## Fe1 Sb1 Te1 [P21/c]
r²SCAN results
C46: -15.2 GPa

## Ca2 N1 Nb1 O3 [Cmc21]
r²SCAN results
effective mass of electrons: 0.89 m_0

## Ag1 Co3 Sc4 [P4/mmm]
r²SCAN results
theoretical E_gap: 0.00 eV

## O6 Y1 Zn2 [P-31m]
WC results
remark: doubtful: the cells may be in different spin or electronic states, so their differences needn't come from the stated change
mean density of states in a window of roughly ±0.2 eV centred on EF: 1.407 states/eV per atom

## Ag2 In2 Se3 Te1 [C2], In_Ag defect, in the growth that favours it most
r²SCAN+rVV10 with HSE06 band edges results
remark: further charges may be stable
E_form (EF at midgap): 0.39 eV

## Mg4 S7 Sn3 [Imm2], at 1 GPa
GGA-PBEsol results
volume per atom: 20.1 Å^3/atom

## B2 O7 Rb2 U1 [C2/c]
r²SCAN results
convex hull distance ΔE_hull: 0.0 meV/atom
cohesive energy: 6.06 eV atom⁻¹
mass density: 4.70 g cm⁻³
DFT+SOC formation energy: -2.808 eV atom⁻¹

## Hf1 O8 Zr3 [I-42m], v_Zr defect, site 2b at 0 0 0.5, in the growth that favours it most
r²SCAN with HSE06 band edges results
formation energy E_f of the defect with charge -4 for a Fermi level at the top of the valence band: 13.30 eV

## tristrontium silicate [P4/ncc], at 300 K
r²SCAN results
lattice thermal conductivity: 1.8 W/mK
isotopically pure lattice thermal conductivity: 1.8 W/mK
lattice thermal conductivity at a crystallite size of 100 nm: 1.6 W/mK
lattice thermal diffusivity: 0.81 mm²/s
ρc_v: 2.24 MJ/(m³ K)
heat-capacity-weighted anharmonic phonon linewidth as a percentage of frequency: 3.3

## Hg2 Na1 O4 Tc1 [I-4m2]
r²SCAN+rVV10 results
convex hull distance ΔE_hull: 122 meV/atom
cohesive energy: 3.81 eV atom⁻¹
mass density: 5.39 g cm⁻³
DFT+SOC formation energy: -1.201 eV atom⁻¹

## F6 Pd1 Zn2 [P-31m]
r²SCAN results
F_vib(50 K): 47 meV/atom
F_vib(100 K): 44 meV/atom
F_vib(200 K): 32 meV/atom
F_vib(298 K): 10 meV/atom
F_vib(600 K): -96 meV/atom
F_vib(1000 K): -296 meV/atom

## Sc3Ag2RhGe3 [Amm2]
TM results
mean density of states in a window of roughly ±0.4 eV centred on EF: 0.486 states/eV per atom

## Cu4 Si2 Y3 [C2/m]
r²SCAN results
absorption cross section per particle volume (C_abs/V) for a small sphere immersed in water, 400 to 700 nm: 28 μm²/μm³
absorption cross section per particle volume (C_abs/V) for a small sphere immersed in water, 700 to 1350 nm: 4.4 μm²/μm³

## BPH6 [R3], (3-1-21) surface
r²SCAN+rVV10 results
surface energy γ: 0.21 J m⁻²

## CaFI/zirconium disulfide heterobilayer
r²SCAN+rVV10 with HSE06 band edges results
CBO (CaFI − ZrS2): 3.21 eV

## germanium disulfide [P42/nmc], S_Ge defect
DD-RSH-CAM results
trap level Et − Ev (2+/+): 0.27 eV
trap depth Ec − Et (2+/+): 2.53 eV
trap level Et − Ev (+/0): 1.42 eV
trap depth Ec − Et (+/0): 1.39 eV
trap level Et − Ev (0/-): 1.46 eV
trap depth Ec − Et (0/-): 1.35 eV

## Al1 Ca16 O64 Y31 [R-3m]
r²SCAN results
theoretical E_gap: 4.66 eV

## Ga4 Mg4 Sr5 [I4/m]
r²SCAN results
volume per atom: 29.0 Å^3/atom

## Cr2 Fe1 [Fmmm]
GGA-PBEsol results
cell parameter a: 2.853 Å
lattice parameter b: 3.894 Å
c lattice constant: 11.87 Å
mass density: 8.048 g cm⁻³
average distance from each atom to its closest neighbor: 2.414 Å
shortest interatomic distance involving Fe: 2.414 Å

## Ni2 O4 Tl1 [Fd-3m]
r²SCAN results
mass density: 8.03 g cm⁻³
cohesive energy: 4.24 eV atom⁻¹
total DOS at the Fermi energy: 0.221 per eV per atom

## Mn1 Ni1 S2 [Pmma]
r²SCAN+rVV10 results
mass density: 4.83 g cm⁻³
decomposition energy ΔEd (compound minus competing phases): 25 meV/atom
cohesive energy: 4.41 eV atom⁻¹

## Hf4 In3 Nb1 [P4/mmm]
r²SCAN results
lightness (L*): 78
color coordinate a*: 1
color parameter b*: 1
colour coordinate C* (CIELAB): 2

## Ga4 Mn1 Se8 Zn1 [C2]
r²SCAN+rVV10 results
mean atoms-in-molecules (AIM) basin volume for Zn: 14.8 Å^3
mean atoms-in-molecules (AIM) basin volume for Mn: 15.1 Å^3
mean atoms-in-molecules (AIM) basin volume for Ga: 14.5 Å^3
mean atoms-in-molecules (AIM) basin volume for Se: 31.3 Å^3

## Ge2 Mo3 Si1 Ti3 [P-62m]
SevenNet-0 (machine-learned potential) results
VRH shear modulus G: 41.76 GPa
E_Hill: 114.9 GPa
elastic stiffness constant C11: 227.8 GPa
elastic stiffness constant C12: 146.3 GPa
elastic stiffness constant C13: 126.0 GPa
elastic stiffness constant C33: 169.3 GPa